PET-OMat-S (machine-learned potential) gives A15 Zr₃Au (-1.5% biaxial strain in the (111) plane) a ΔE vs. the undeformed cell of 4.930 meV/atom and an average of the two in-plane principal stresses (tension taken as positive) of -2.532 GPa. r2SCAN+D4 predicts that NaCuC2 (P4/mmm) (-1% uniaxial strain along [100]) has a ΔE vs. the undeformed cell of 0.226 meV/atom and a stress along the uniaxial loading direction (positive for tension) of -0.433 GPa. EAM (force field) gives hcp Ag (P63/mmc) (+2% biaxial strain in the (11-20) plane, other dimensions held) a ΔE vs. the undeformed cell of 9.037 meV/atom and an average of the two in-plane principal stresses (tension taken as positive) of 4.093 GPa. r2SCAN predicts that RhSnTe (P21/c) (+1.5% biaxial strain in the (010) plane) has a ΔE vs. the undeformed cell of 6.049 meV/atom and an average of the two in-plane principal stresses (tension taken as positive) of 2.860 GPa. BLYP+D3 gives KClF₆ (R3̄m) (+0.8% biaxial strain in the (11-20) plane) a ΔE vs. the undeformed cell of 0.418 meV/atom and an average of the two in-plane principal stresses (tension taken as positive) of 0.538 GPa. rMS-RPBEl gives TiGeO₄ (Cmmm) (-0.75% uniaxial strain along [001]) a ΔE vs. the undeformed cell of 0.891 meV/atom and a stress along the uniaxial loading direction (positive for tension) of -3.026 GPa. WC predicts that trigonal BaSi₂ (+2.4% uniaxial strain along [0001], other dimensions held) (remark: doubtful) has a ΔE vs. the undeformed cell of 2.963 meV/atom. EAM (force field) predicts that NiAgCu₃ (Imm2) (+3% biaxial strain in the (001) plane, other dimensions held) has a ΔE vs. the undeformed cell of 19.09 meV/atom and an average of the two in-plane principal stresses (tension taken as positive) of 7.298 GPa.